compound	symmetry	method	result
graphite (C)	#194	r2SCAN+rVV10	volume of the unit cell (4 atoms) 34.77 Å³
ordered NbW0.2Mo0.8	#123	PBEsol	volume of the unit cell (10 atoms) 163.4 Å³
ordered W0.25Mo0.75SbOF9	#1	r2SCAN+rVV10	volume of the unit cell 679.2 Å³; number of atoms in the cell 48; volume per atom 14.15 Å³
MgBi2Te4	R-3m	HSE06+D3	volume of the unit cell (hexagonal axes) 674.9 Å³; number of atoms in the cell 21
MgBeZn2Se4	P3m1	r2SCAN+D3(BJ)-ATM	volume of the unit cell (Z = 1) 175.6 Å³
Tl6SiCS7	#146	r2SCAN+rVV10	volume of the unit cell (hexagonal axes) 1209 Å³; number of formula units Z 3
BaHfS3	#12	HSE06	volume of the unit cell (20 atoms) 517.4 Å³
Sn2Se3	#167	PET-OMAD-S (machine-learned potential)	volume of the unit cell (hexagonal axes, 30 atoms) 818.0 Å³
ordered TiSe1.5Te0.5	#187	rev-vdW-DF2	volume of the unit cell (12 atoms) 276.5 Å³
calcite-type TiBO3	-	PBEsol	volume of the unit cell (hexagonal axes, Z = 6) 277.2 Å³; volume per atom 9.240 Å³
CsCl-type RuSi	Pm-3m	PBE	volume of the unit cell 25.48 Å³; number of formula units Z 1
Li16Ca8Si7O28(O2)2	#121	HSE06	volume of the unit cell (126 atoms) 1323 Å³
MoO(SeO3)2	#1	r2SCAN+rVV10	volume of the unit cell 141.0 Å³; number of atoms in the cell 10; volume per atom 14.10 Å³
Y2Al3Ge	#166	r2SCAN	volume of the unit cell (hexagonal axes) 356.0 Å³; number of atoms in the cell 18; volume per atom 19.78 Å³
Ba2PdMoTe4	P1	r2SCAN	volume of the unit cell (48 atoms) 1664 Å³
MnVO4	C2/c	r2SCAN+U+rVV10	volume of the unit cell (Z = 4) 286.1 Å³